First-principles data

HSE06 hybrid DFT predicts that Ca₃BaLiB₃N₆ (R3̄m, rhombohedral) has a density of 3.331 g/cm³, a mean distance to the nearest neighbour of 1.771 Å, a lattice constant a of 9.859 Å, a lattice constant c of 6.768 Å and a mean distance from the Ca site to its 6 nearest neighbours of 2.534 Å.
r2SCAN meta-GGA gives Ti₁₃Si₃B₂₀ (P6̄m2, hexagonal) a density of 4.40 g/cm³, an energy above competing phases of 41 meV/atom, a cohesive energy of 6.54 eV/atom and a states at Fermi level of 0.16 per eV per atom.
r2SCAN+rVV10 predicts that amorphous Ta94Al6 oxide (remark: a learned potential made the glass) has a density of 7.32 g/cm³.
optB86b-vdW predicts that Bi₂LaTe₄I (P3m1, trigonal) has a density of 6.55 g/cm³ and an energy above competing phases of 75 meV/atom.